Simulation summary

Q: What does r²SCAN give for rhombohedral CaSc2Zn9 in R-3m, No. 166 (remark: metallic, and in good metals electrons carry most of the heat)?
A: The Pugh's ductility index (B/G) is 1.59, the speed of sound (longitudinal) is 5.05 km s⁻¹, the vt is 2.95 km s⁻¹, the average sound velocity is 3.27 km s⁻¹, the TD is 381 K and the minimum lattice thermal conductivity κ_min is 0.93 W m-1 K-1.

Task: estimate the r²SCAN result for tetragonal BaAg6Sb2 in P4/mmm, No. 123 (remark: metallic, and in good metals electrons carry most of the heat).
Answer: Pugh's ductility index (B/G) 3.30, speed of sound (longitudinal) 3.09 km s⁻¹, vt 1.44 km s⁻¹, average sound velocity 1.62 km s⁻¹, TD 168 K and minimum lattice thermal conductivity κ_min 0.40 W m-1 K-1

Q: What does r²SCAN give for orthorhombic Sc4Sb3Se in Pmm2, No. 25 (remark: metallic, and in good metals electrons carry most of the heat)?
A: The Pugh's ductility index (B/G) is 1.61, the speed of sound (longitudinal) is 5.03 km s⁻¹, the vt is 2.93 km s⁻¹, the average sound velocity is 3.25 km s⁻¹, the TD is 332 K and the minimum lattice thermal conductivity κ_min is 0.71 W m-1 K-1.

Task: estimate the r²SCAN result for triclinic La2MoO4(SeO3)2 in P-1, No. 2.
Answer: Pugh's ductility index (B/G) 1.97, speed of sound (longitudinal) 4.62 km s⁻¹, vt 2.54 km s⁻¹, average sound velocity 2.83 km s⁻¹, TD 340 K and minimum lattice thermal conductivity κ_min 0.88 W m-1 K-1

Task: estimate the r²SCAN result for orthorhombic Bi3IrO7 in Cmcm, No. 63 (remark: metallic, and in good metals electrons carry most of the heat).
Answer: Pugh's ductility index (B/G) 2.27, speed of sound (longitudinal) 4.88 km s⁻¹, vt 2.57 km s⁻¹, average sound velocity 2.87 km s⁻¹, TD 355 K and minimum lattice thermal conductivity κ_min 0.96 W m-1 K-1

Task: estimate the r²SCAN result for tetragonal TiNb2Sb in P42/mmc, No. 131 (remark: metallic, and in good metals electrons carry most of the heat).
Answer: Pugh's ductility index (B/G) 3.76, speed of sound (longitudinal) 5.19 km s⁻¹, vt 2.30 km s⁻¹, average sound velocity 2.59 km s⁻¹, TD 294 K and minimum lattice thermal conductivity κ_min 0.79 W m-1 K-1

Task: estimate the r²SCAN result for trigonal Au4In3Sn3 in P3m1, No. 156 (remark: metallic, and in good metals electrons carry most of the heat).
Answer: Pugh's ductility index (B/G) 4.43, speed of sound (longitudinal) 3.09 km s⁻¹, vt 1.29 km s⁻¹, average sound velocity 1.46 km s⁻¹, TD 151 K and minimum lattice thermal conductivity κ_min 0.38 W m-1 K-1

Task: estimate the r2SCAN+U result for cubic CsNi2F6 in Fd-3m, No. 227 (remark: metallic, and in good metals electrons carry most of the heat).
Answer: Pugh's ductility index (B/G) 2.06, speed of sound (longitudinal) 4.96 km s⁻¹, vt 2.70 km s⁻¹, average sound velocity 3.01 km s⁻¹, TD 367 K and minimum lattice thermal conductivity κ_min 0.97 W m-1 K-1

Q: What does r²SCAN give for ScMnFe in Imma (remark: metallic, and in good metals electrons carry most of the heat)?
A: The Pugh's ductility index (B/G) is 1.53, the speed of sound (longitudinal) is 5.02 km s⁻¹, the vt is 2.97 km s⁻¹, the average sound velocity is 3.29 km s⁻¹, the TD is 392 K and the minimum lattice thermal conductivity κ_min is 0.98 W m-1 K-1.

Q: What does r²SCAN give for hexagonal NdMgGa in P-62m, No. 189 (remark: metallic, and in good metals electrons carry most of the heat)?
A: The Pugh's ductility index (B/G) is 1.35, the speed of sound (longitudinal) is 4.65 km s⁻¹, the vt is 2.84 km s⁻¹, the average sound velocity is 3.14 km s⁻¹, the TD is 323 K and the minimum lattice thermal conductivity κ_min is 0.69 W m-1 K-1.

Task: estimate the r²SCAN result for cubic AgCr2S4 in Fd-3m, No. 227 (remark: metallic, and in good metals electrons carry most of the heat).
Answer: Pugh's ductility index (B/G) 3.86, speed of sound (longitudinal) 5.19 km s⁻¹, vt 2.28 km s⁻¹, average sound velocity 2.57 km s⁻¹, TD 289 K and minimum lattice thermal conductivity κ_min 0.77 W m-1 K-1

Q: What does r²SCAN give for tetragonal MnFeRh4Ga2 in P4/mmm, No. 123 (remark: metallic, and in good metals electrons carry most of the heat)?
A: The Pugh's ductility index (B/G) is 2.01, the speed of sound (longitudinal) is 5.87 km s⁻¹, the vt is 3.21 km s⁻¹, the average sound velocity is 3.58 km s⁻¹, the TD is 447 K and the minimum lattice thermal conductivity κ_min is 1.2 W m-1 K-1.

Q: What does r²SCAN give for triclinic AgTiMoO6 in P1, No. 1?
A: The Pugh's ductility index (B/G) is 2.24, the speed of sound (longitudinal) is 5.53 km s⁻¹, the vt is 2.93 km s⁻¹, the average sound velocity is 3.27 km s⁻¹, the TD is 424 K and the minimum lattice thermal conductivity κ_min is 1.2 W m-1 K-1.

Q: What does r2SCAN+U give for triclinic La4Mn3TiO12 in P-1, No. 2?
A: The Pugh's ductility index (B/G) is 2.29, the speed of sound (longitudinal) is 6.15 km s⁻¹, the vt is 3.23 km s⁻¹, the average sound velocity is 3.62 km s⁻¹, the TD is 464 K and the minimum lattice thermal conductivity κ_min is 1.3 W m-1 K-1.

Q: What does r²SCAN give for hexagonal V4AlC2S in P-6m2, No. 187 (remark: metallic, and in good metals electrons carry most of the heat)?
A: The Pugh's ductility index (B/G) is 1.41, the speed of sound (longitudinal) is 8.49 km s⁻¹, the vt is 5.12 km s⁻¹, the average sound velocity is 5.66 km s⁻¹, the TD is 746 K and the minimum lattice thermal conductivity κ_min is 2.0 W m-1 K-1.

Q: What does r²SCAN give for monoclinic Ba3Pd4Al2 in C2/m, No. 12 (remark: metallic, and in good metals electrons carry most of the heat)?
A: The Pugh's ductility index (B/G) is 2.81, the speed of sound (longitudinal) is 3.23 km s⁻¹, the vt is 1.59 km s⁻¹, the average sound velocity is 1.78 km s⁻¹, the TD is 179 K and the minimum lattice thermal conductivity κ_min is 0.41 W m-1 K-1.